Calculated properties

- tetragonal Cd3Hg2Se5 in I-4m2, no. 119: Stillinger-Weber (force field) volume of the unit cell 557.3 Å³, number of atoms in the cell 20
- monoclinic C2CuN2Se2 in C2/m, no. 12: HSE06+D3(BJ) volume of the unit cell (14 atoms) 246.2 Å³
- trigonal AsIn2P in P3m1, no. 156: GFN1-xTB (tight binding) volume of the unit cell 109.0 Å³, number of formula units Z 1
- C40 TaSi2 in P6222: GGA-PBEsol volume of the unit cell 128.9 Å³, number of atoms in the cell 9, volume per atom 14.32 Å³
- perovskite F3KNi: revPBE+D3 volume of the unit cell 67.10 Å³, number of atoms in the cell 5
- cubic Fe7Sn in Im-3m, no. 229: r²SCAN volume of the unit cell (16 atoms) 205.0 Å³
- tetragonal CaMgNi4O8 in I-4, no. 82: SevenNet-0 (machine-learned potential) volume of the unit cell (28 atoms) 307.5 Å³, volume per atom 10.98 Å³
- triclinic FeMgMo2O8 in P1, no. 1: r2SCAN+U volume of the unit cell 132.6 Å³, number of formula units Z 1
- orthorhombic H4O4P2Zn in Pmma, no. 51: r2SCAN+rVV10 volume of the unit cell 247.1 Å³, number of atoms in the cell 22
- MgNiSi2O6 in Pbca: r2SCAN+U volume of the unit cell 829.6 Å³, number of atoms in the cell 80
- orthorhombic Cu2S2SeSn in Imm2, no. 44: r²SCAN volume of the unit cell 252.1 Å³, number of atoms in the cell 12
- monoclinic BeCd2HgSe4 in Pm, no. 6: PET-OMAD-S (machine-learned potential) volume of the unit cell (Z = 1) 199.6 Å³, volume per atom 24.95 Å³
- orthorhombic GeLi2Se3 in Cmc21, no. 36: r²SCAN volume of the unit cell 574.1 Å³, number of atoms in the cell 24
- rhombohedral B2HfO6Sr in R-3, no. 148: r²SCAN volume of the unit cell (hexagonal axes) 363.6 Å³, number of formula units Z 3, volume per atom 12.12 Å³
- tetragonal AgAl2Ti in P4/mmm, no. 123: r²SCAN volume of the unit cell (Z = 1) 63.80 Å³
- rhombohedral CCaFSc in R-3m, no. 166: r²SCAN volume of the unit cell (hexagonal axes, Z = 6) 412.6 Å³
- monoclinic Fe2NaS3 in P21/m, no. 11: r²SCAN volume of the unit cell (Z = 2) 270.1 Å³
- tetragonal BaO6SrTi2 in P4/mmm, no. 123: DFT-LDA volume of the unit cell (10 atoms) 119.0 Å³
- monoclinic Al3Hf2N4Y in Cm, no. 8: BEEF-vdW volume of the unit cell 262.2 Å³, number of formula units Z 2
- tetragonal Fe5HfZr4 in P4/mmm, no. 123: r²SCAN volume of the unit cell 159.8 Å³, number of formula units Z 1
- IrAgZn2 in Fm-3m: r²SCAN volume of the unit cell (Z = 4) 229.4 Å³, volume per atom 14.34 Å³
- cubic AgBaH6Ir in F-43m, no. 216: r²SCAN volume of the unit cell (Z = 4) 441.8 Å³
- tetragonal Ga2MgSe4 in P-42m, no. 111: PET-OMat-S (machine-learned potential) volume of the unit cell (Z = 1) 183.1 Å³
- tetragonal CaRhSn in P4/nmm, no. 129: r²SCAN volume of the unit cell 139.3 Å³, number of atoms in the cell 6